Calculated properties

AuAsS4 (P-1, no. 2) | r2SCAN+rVV10 | mean Bader basin volume V_Bader of Au: 24.4 Å³ | mean Bader basin volume V_Bader of As: 14.8 Å³ | mean Bader basin volume V_Bader of S: 29.0 Å³